compound & space group & theory & remark & result \\
\hline
Sc$_{3}$Ga$_{5}$ & No. 62 & r2SCAN meta-GGA & - & enthalpy of formation -0.66 eV per atom \\
CrF$_{5}$ & No. 57 & r2SCAN+U+rVV10 & without LO-TO splitting & highest-frequency Γ mode without LO–TO splitting 837 cm^-1 \\